Computed values

Cd2BiSbO6 (R3) was studied in GGA-PBEsol, where its polycrystalline transverse sound velocity equals 2.205 km/s and its ΘD (elastic) equals 309.1 K.
Au2HgGeS2Te2 (C2) was studied in r²SCAN, where its polycrystalline transverse sound velocity equals 0.914 km/s and its ΘD (elastic) equals 99.71 K.
Ga2Al4PNAs4 (Cm) was studied in GGA-PBEsol, where its polycrystalline transverse sound velocity equals 3.332 km/s and its ΘD (elastic) equals 407.3 K.
Cs2Zn2AsP (P-6m2) (1 + 1 superlattice) was studied in GGA-PBEsol, where its polycrystalline transverse sound velocity equals 2.225 km/s and its ΘD (elastic) equals 239.7 K.
Mg2CdS2Se (Cmc2_1) was studied in GGA-PBEsol, where its polycrystalline transverse sound velocity equals 2.183 km/s and its ΘD (elastic) equals 252.7 K.
PbSnS3 (Cmcm) was studied in r²SCAN, where its polycrystalline transverse sound velocity equals 2.079 km/s and its ΘD (elastic) equals 239.2 K.
Within r²SCAN, Pb2HgS2Te (Cm) is found to have a polycrystalline transverse sound velocity of 1.309 km/s and a ΘD (elastic) of 139.6 K.
RhIn2 (Fm-3m) was studied in r²SCAN (remark: doubtful), where its polycrystalline transverse sound velocity equals 1.901 km/s and its ΘD (elastic) equals 230.7 K.